First-principles data

Formula  Space group  Theory  Formation energy from the elements [eV per atom]
KRh4Zn2P2  No. 139  DFT-r2SCAN  -0.65
Mg2PtSi  Fm-3m  DFT-r2SCAN  -0.35
TlAsS2  P21  r²SCAN+rVV10  -0.29
Tl3SrCl5  No. 8  r²SCAN+rVV10  -1.73